First-principles data

[GGA-PBEsol] hcp Y [P63/mmc]: conventional cell volume (2 atoms) = 62.59 Å³, volume per atom = 31.30 Å³
[r²SCAN] InAg3GeO5 [#11]: conventional cell volume (Z = 4) = 534.0 Å³
[r²SCAN] AlZnY2 [#225]: conventional cell volume (Z = 4) = 370.4 Å³
[GGA-PBEsol] Ni2Nb [#227]: conventional cell volume = 300.2 Å³, number of formula units Z = 8
[GGA-PBEsol] MnCdS2 [#8]: conventional cell volume (Z = 2) = 178.6 Å³
[r2SCAN+rVV10] C16H16ClNO3 [#4]: conventional cell volume = 699.3 Å³, number of formula units Z = 2
[r2SCAN+rVV10] Mn2NbC2 [#147]: conventional cell volume = 162.9 Å³, number of atoms in the cell = 15
[vdW-DF-cx] SnCsSbBr6 [#149]: conventional cell volume = 379.2 Å³, number of formula units Z = 1